Calculated properties

RbKAgH3 in P2_1/m / r²SCAN / energy separation ΔE to the next valence band 0.04 eV
RbNaSn2As2 in P3m1 / r2SCAN+rVV10 / energy separation ΔE to the next valence band 0.73 eV
(PH4)(HI2) in Cm / r2SCAN+rVV10 / energy separation ΔE to the next valence band 0.23 eV
Li2GeF6 in P321 / r²SCAN / energy separation ΔE to the next valence band 0.00 eV
C4H7N3O5S in Cc / r2SCAN+rVV10 / energy separation ΔE to the next valence band 0.00 eV
LiTcO2F4 in P-42_1m / r2SCAN+rVV10 / energy separation ΔE to the next valence band 0.00 eV
C16H17NO in P2_1 / r2SCAN+rVV10 / energy separation ΔE to the next valence band 0.14 eV
LaAgSe2 in Cc / r2SCAN+rVV10 / energy separation ΔE to the next valence band 0.14 eV